{"compound": "PtCuSbSe3", "space_group": "P2_12_12_1, orthorhombic", "method": "DFT (r2SCAN)", "hull distance [meV per atom]": 20, "cohesive energy [eV per atom]": 3.62, "ρ_calc [g/cm^3]": 7.64, "formation energy with SOC [eV per atom]": -0.324}
{"compound": "TaRhCo4", "space_group": "F-43m", "method": "r²SCAN+rVV10", "atomic volume [Å3/atom]": 12.2}
{"compound": "TiY2LaO", "space_group": "P4/mmm, tetragonal", "method": "SevenNet-0 (machine-learned potential)", "lowest ω_opt(Γ) (< 0 if imaginary) [cm^-1]": -152.2}
{"compound": "beta-LaSc3B4O12", "method": "DFT (r2SCAN)", "conduction-band effective mass parallel to the ab plane [m_e]": 5.0, "electron m* (∥ c) [m_e]": 8.7}
{"compound": "VCuO3", "space_group": "Cm, monoclinic", "method": "DFT (r2SCAN)", "electron band mass [m_e]": 2.10}
{"compound": "GaAg2Mg5", "space_group": "Pbam, orthorhombic", "method": "DFT (r2SCAN)", "ε′(633 nm)": -27, "ε_2 at 633 nm": 21}
{"compound": "(110)-oriented ordered Cd0.5Zn0.5SiAs2 surface", "space_group": "I-4, tetragonal", "system": "As-terminated, with ZnSi beneath, from the bulk band edges", "method": "DFT (r2SCAN)", "E_vac − E_VBM [eV]": 5.28}
{"compound": "ZnPbSe2", "space_group": "Pmmn, orthorhombic", "method": "hybrid DFT (HSE06)", "remark": "doubtful: the k-points may have missed a band edge, or a crossing of bands", "calculated min. direct gap [eV]": 1.173}
{"compound": "Ca2MgPd2", "space_group": "Immm", "system": "+2.4% biaxial strain in the (001) plane, other dimensions held", "method": "DFT (PBEsol)", "remark": "without LO-TO splitting", "highest optical phonon frequency at Γ [cm^-1]": 255}
{"compound": "HgGaSbTe", "space_group": "Pmn21", "method": "r²SCAN+rVV10", "net spin moment [μB/atom]": 0.00}
{"compound": "NH3SO3", "space_group": "Pbca", "method": "r²SCAN+rVV10 shifted to the HSE06 gap", "energy at which direct absorption first reaches 1 per micrometre [eV]": 8.84, "calculated excess of the optical onset over the energy gap [eV]": 1.10, "energy at which direct absorption first reaches 10 per micrometre [eV]": 9.22, "α_direct at λ = 589 nm [per μm]": 0.00, "theoretical maximum power conversion efficiency of a 0.5 μm thick solar cell from direct absorption [%]": 0.0}
{"compound": "Sc2Se3O10", "space_group": "P2_1/c, monoclinic", "system": "vacant Se site, 4e (0.29, 0.1, 0.05), μ_i from equilibrium with the host's decomposition phases", "method": "r²SCAN with HSE06 band edges", "formation energy (charge +2, Fermi level at VBM) [eV]": 1.39, "formation energy (charge +1, Fermi level at VBM) [eV]": 1.57, "formation energy (charge 0, Fermi level at VBM) [eV]": 3.71, "formation energy (charge -1, Fermi level at VBM) [eV]": 6.25, "formation energy (charge -2, Fermi level at VBM) [eV]": 9.47}
{"compound": "ordered Zr0.25Ti0.75S2", "space_group": "R-3m, rhombohedral", "method": "DFT (PBEsol)", "lowest ω_opt(Γ) (< 0 if imaginary) [cm^-1]": -51.87}
{"compound": "ordered Hg0.25Zn0.75Se0.5Te0.5", "space_group": "R3m, rhombohedral", "system": "uniaxial strain ∥ [1-100]: -1%", "method": "DFT (r2SCAN)", "remark": "without LO-TO splitting", "highest optical phonon frequency at Γ [cm^-1]": 221}
{"compound": "Y3NiGa5", "space_group": "P-62m", "method": "DFT (r2SCAN)", "avg. Bader charge (Y) [e]": 1.57, "avg. Bader charge (Ni) [e]": -0.87, "avg. Bader charge (Ga) [e]": -0.77}
{"compound": "AuPt5", "space_group": "P4/mmm, tetragonal", "system": "pressure: 15 GPa", "method": "DFT (PBEsol)", "atomic volume [Å3/atom]": 14.6}